Crystal, Symmetry, System, Method, Result
LaLiCsCl₅, C2/c, -, HSE06, computed electronic band gap 6.29 eV
Os₉O₁₀, P-1, -, PBEsol, bulk modulus B_0 237 GPa
Ni₄YbP₂, P4₂/mnm, -, r2SCAN, elastic constant C11 248 GPa; elastic constant C12 122 GPa; elastic constant C13 141 GPa; elastic constant C33 280 GPa; elastic constant C44 103 GPa; elastic constant C66 98.7 GPa
HfZr3As2P2, P3m1, -, r2SCAN, elastic shear modulus 83.0 GPa; Young's modulus E 207 GPa; Poisson ratio 0.25; density 7.15 g/cm3; inverse volume compressibility 137 GPa; universal anisotropy index A^U 0.60
In₄RuCa, Cmcm, -, r2SCAN, magnitude of e²qQ/h at the Ru site 45.0 MHz; highest zero-field quadrupole resonance frequency of the Ru nuclei 13.2 MHz
AlGaO₃, R32, -, r2SCAN, "lattice thermal conductivity along the most conductive direction at 600 K (BTE, r2SCAN) 7.37 W/(m K)"
(01-11)-oriented MgCa₂BaSi₂O₈ surface, P-3, "terminated by half a plane of BaCa₂ over O, from the bulk band edges", r2SCAN, surface electron affinity χ -1.59 eV
HgNpVI6, P312, -, r²SCAN+U+rVV10, electron effective mass m_n* (density of states) 14 m0; N_c at 300 K 1.3e+21 per cm³; energy difference from the first conduction band to the next with the same spin 0.00 eV; energy separation to the opposite-spin conduction band minimum 0.87 eV; effective mass of a hole (m*_h) 0.73 m0; density-of-states mass m_d* for holes 0.48 m0
GaRbAs₂O₇, P-1, -, r²SCAN+SOC, r2SCAN gap with SOC 3.77 eV
PtTaGe, P2₁/m, in the VPtGe lattice, HSE06, lowest ω_opt(Γ) (< 0 if imaginary) 92.07 cm⁻¹
NiAs-type niobium monosulfide, -, +1.5% equibiaxial strain in (10-10), MACE-MPA-0 (machine-learned potential), lowest ω_opt(Γ) (< 0 if imaginary) 108.8 cm⁻¹
Au₄K₃Cs₁₂, Im-3m, -, revTPSS, density 2.70 g/cm3; total DOS at the Fermi energy 1.35 per eV per atom
VLaSrO₄, Cc, -, r²SCAN+U, heat of formation -3.22 eV per atom
MnPtAl2, P4/mmm, -, r2SCAN, bulk modulus B_0 125 GPa
VWTiC₃, P3m1, +0.5% equibiaxial strain in (10-10), PBEsol, V/N 9.7 Å^3/atom
KSnIO6, P312, -, r²SCAN shifted to the HSE06 gap, zero-frequency electronic refractive index 1.72; high-frequency relative permittivity 2.96; RI at 589 nm 1.75; long-wavelength birefringence 0.060; birefringence Δn at 589 nm 0.065; ν_d 40
magnesium nitride (Mg₃N₂), P6₃/mmc, 300 K, r2SCAN, median heat-carrier MFP 19 nm; median velocity of the phonons responsible for heat conduction 5.0 km s⁻¹; median lifetime of heat-carrying phonons 3.0 ps
Mn6FePt, P4/mmm, -, r²SCAN+SOC, total spin magnetisation (μ₀M_spin) 1.02 T
AlSr₅, C2/m, -, r2SCAN, maximum ρλ over the transport axes 91.7 ×10⁻¹⁶ Ω m²
In₃Sc₄N₇, I4/mmm, 6 GPa, r2SCAN, a 3.205 Å; lattice parameter c 31.82 Å; density 6.322 g/cm3; average nearest-neighbour interatomic distance 2.224 Å; shortest In nearest-neighbour distance 2.266 Å; maximum first-shell In–neighbour separation r_max 2.330 Å
AlSc₃O₆, Cmc2₁, -, r2SCAN, elastic shear modulus 75.8 GPa; Young's modulus E 199 GPa; Poisson ratio 0.31; density 3.94 g/cm3; inverse volume compressibility 174 GPa; universal anisotropy index A^U 1.3
Ru₄RhHf₅, P4/mmm, +1% equibiaxial strain in (001), PBEsol, computed electronic band gap 0.00 eV
C₁₀H₆Br₂Cl₄CuN₂, C2/c, -, r²SCAN+rVV10, energy above the hull (EAH) 255 meV/atom; cohesive energy of the solid 4.63 eV per atom; density 2.35 g/cm3
indium bismuthide (InBi), P4/nmm, "Pt incorporated on the In sublattice (PtIn), 1-in-16 replacement", PBEsol, D(E) averaged from about 0.4 eV below to about 0.4 eV above E_F 0.422 states/eV per atom